Calculated properties

| Crystal | Space group | Functional | Result |
|---|---|---|---|
| Ta2WMoC2 | Pm | r²SCAN | conventional cell volume 78.61 Å³; number of formula units Z 1 |
| CaBa$_{3}$Te$_{4}$ | Cmmm | r²SCAN | conventional cell volume 658.6 Å³; number of formula units Z 2; volume per atom 41.16 Å³ |
| KTcO$_{5}$As | C2/c | r²SCAN | cell volume 425.0 Å³; number of atoms in the cell 32 |
| monoclinic CuF$_{2}$ | - | r2SCAN+rVV10 | unit cell volume 67.68 Å³; number of formula units Z 2 |
| AgCu | P$\bar{3}$m1 | PET-OMat-S (machine-learned potential) | unit cell volume 60.02 Å³; number of atoms in the cell 4 |
| Bi$_{2}$Ba$_{2}$O$_{7}$ | C2/m | HSE | unit-cell volume (Z = 2) 474.8 Å³ |
| Fe$_{4}$Ac$_{3}$LaO$_{12}$ | Pmc2$_{1}$ | r2SCAN+U | conventional cell volume (Z = 2) 503.6 Å³ |
| InAgTi | F$\bar{4}$3m | WC | volume of the conventional unit cell (12 atoms) 247.5 Å³ |